{"compound": "Cs2HgI4 (cesium tetraiodomercurate)", "space_group": "No. 11", "method": "HSE06 hybrid DFT", "high-frequency dielectric constant": 3.49, "n": 1.87, "optical anisotropy Δn": 0.058, "reflectance in the transparent region below the gap": 0.092, "high-frequency polarizability α_∞ [Å³ per formula unit]": 35.8}
{"compound": "V2O5", "space_group": "Cc", "system": "O vacancy, site 4a at 0.52 0.16 0.02", "method": "HSE06 hybrid DFT", "remark": "further charges may be stable", "charge-state transition level (+2/+1) referenced to the VBM [eV]": 1.55, "charge-state transition level (+2/+1) under the CBM [eV]": 1.42}
{"compound": "La2Y2CSb2", "space_group": "No. 139", "method": "r2SCAN+rVV10", "ε_2 at 0.5 eV excluding the intraband (Drude) term": 39, "ε_2 at 0.75 eV excluding the intraband (Drude) term": 17, "ε_2 at 1 eV excluding the intraband (Drude) term": 10, "ε_2 at 1.25 eV excluding the intraband (Drude) term": 7.8, "ε_2 at 1.5 eV excluding the intraband (Drude) term": 7.0, "ε_2 at 2 eV excluding the intraband (Drude) term": 7.3}
{"compound": "Fe2OsCl8", "space_group": "No. 1", "method": "r2SCAN+U+rVV10", "site-averaged Os spin moment (incl. induced contributions) [μ_B]": 2}
{"compound": "Rb2TiIBr5", "space_group": "No. 107", "method": "r2SCAN+rVV10", "rate of change of the band gap with pressure [meV/GPa]": -75.9, "calculated volumetric deformation potential of the energy gap [eV]": 1.24, "calculated volume deformation potential of the minimum direct band gap [eV]": 1.26, "bulk modulus [GPa]": 16.3}
{"compound": "MgPd3B", "space_group": "No. 62", "method": "r2SCAN meta-GGA", "crystal density [g cm⁻³]": 8.40, "energy above the convex hull of competing phases [meV/atom]": 59, "energy of cohesion [eV per atom]": 4.52, "D(E_F) [per eV per atom]": 0.19}
{"compound": "Cu2Ga2TeSe3", "space_group": "No. 5", "method": "r2SCAN meta-GGA", "elastic shear modulus [GPa]": 30.9, "E [GPa]": 80.1, "Poisson's ratio (μ)": 0.29, "crystal density [g cm⁻³]": 5.66, "bulk modulus [GPa]": 65.0, "universal elastic anisotropy (A_U)": 0.76}
{"compound": "Ti4GaPN2", "space_group": "P-6m2", "method": "r2SCAN meta-GGA", "reflectivity for light of wavelength 450 nm [%]": 54, "reflectivity for light of wavelength 550 nm [%]": 56, "reflectivity for light of wavelength 633 nm [%]": 53, "reflectivity for light of wavelength 650 nm [%]": 52}
{"compound": "La2TiPdAs2O2", "space_group": "P-4m2", "method": "r2SCAN meta-GGA", "calculated VBM–CBM gap [eV]": 0.3}
{"compound": "Bi(SeO3)Cl", "space_group": "P212121", "method": "HSE06 hybrid DFT", "high-frequency dielectric constant": 3.91, "n": 1.98, "optical anisotropy Δn": 0.185, "reflectance in the transparent region below the gap": 0.108, "high-frequency polarizability α_∞ [Å³ per formula unit]": 13.3}
{"compound": "NbPt3Zn2", "space_group": "P4/mmm", "method": "r2SCAN meta-GGA", "ε_2 at 0.5 eV excluding the intraband (Drude) term": 37, "ε_2 at 0.75 eV excluding the intraband (Drude) term": 38, "ε_2 at 1 eV excluding the intraband (Drude) term": 39, "ε_2 at 1.25 eV excluding the intraband (Drude) term": 34, "ε_2 at 1.5 eV excluding the intraband (Drude) term": 30, "ε_2 at 2 eV excluding the intraband (Drude) term": 22}
{"compound": "Bi2Rh2O7 pyrochlore", "method": "r2SCAN meta-GGA", "reflectance dip wavelength [nm]": 650, "reflectance at the dip [%]": 13}
{"compound": "TiSn3S8", "space_group": "No. 10", "system": "two-dimensional (2D) nanosheet, 1L", "method": "r2SCAN+D3(BJ)", "conduction band minimum below the vacuum level [eV]": 5.9}
{"compound": "C8H7Co2O6P", "space_group": "No. 9", "method": "r2SCAN+rVV10", "stiffness coefficient c44 [GPa]": 14.0, "stiffness coefficient c55 [GPa]": 20.8, "stiffness coefficient c66 [GPa]": 5.7, "stiffness coefficient c15 [GPa]": -10.1, "stiffness coefficient c25 [GPa]": 0.6, "stiffness coefficient c35 [GPa]": -2.3}
{"compound": "Sn4Zn2S3Se3", "space_group": "No. 12", "method": "SevenNet-l3i5 (machine-learned potential)", "remark": "without LO-TO splitting", "ω_max(Γ) [cm^-1]": 223}
{"compound": "ThGeS", "space_group": "No. 139", "method": "HSE06 with spin–orbit coupling", "a-axis Seebeck coefficient α_a (undoped, T = 300 K) [μV/K]": 35, "a-axis Seebeck coefficient α_a (undoped, T = 600 K) [μV/K]": 56, "a-axis Seebeck coefficient α_a (undoped, T = 900 K) [μV/K]": 58}